Calculated properties

Crystal, Space group, Method, Result
sodium lithium iridium hydride Na₂LiIrH₆, #225, DFT (r2SCAN), conventional cell volume 376.0 Å³; number of formula units Z 4
Ga2SbAs, Cm, DFT (PBEsol), conventional cell volume 408.2 Å³; number of atoms in the cell 16